Computed values

- Pb2Tm5Ge2 (#64): isotropic Eliashberg theory in r2SCAN isotropic Eliashberg Tc (r2SCAN) 0.0 K